Calculated properties

| Formula | Space group | Method | Fe 3d orbital occupancy per atom | Band center ε_3d − E$_{F}$ of occupied Fe states [eV] |
|---|---|---|---|---|
| HfTiMnFe | F$\bar{4}$3m, no. 216 | r2SCAN | 6.8 | -2.15 |